According to r2SCAN+rVV10, alpha-SnS (Pnma) has a volume of the unit cell of 196.5 Å³ and a number of atoms in the cell of 8.